DFT results

We ran r²SCAN on orthorhombic Ba2CuInS4 (C222, No. 21) and found that its formation energy is -1.44 eV atom⁻¹.

When tetragonal La2Rh3IrSi4 (P-4m2, No. 115) is calculated with r²SCAN, the formation energy is -1.13 eV atom⁻¹.

We ran GGA-PBEsol on tetragonal Sc5CoNi4 (P4/mmm, No. 123) and found that its formation energy is -0.47 eV atom⁻¹.

When Hf6TaN7 (R-3) is calculated with r²SCAN, the formation energy is -1.76 eV atom⁻¹.

We ran GGA-PBEsol on orthorhombic Al3Ga4N4As3 (Imm2, No. 44) and found that its formation energy is -0.36 eV atom⁻¹.

We ran r2SCAN+rVV10 on triclinic K2AuInCl6 (P1, No. 1) and found that its formation energy is -1.55 eV atom⁻¹.

When trigonal TiSi2C3 (P3m1, No. 156) is calculated with r²SCAN, the formation energy is -0.27 eV atom⁻¹.

We ran r²SCAN on YCoGa5 (P4/mmm) and found that its formation energy is -0.45 eV atom⁻¹.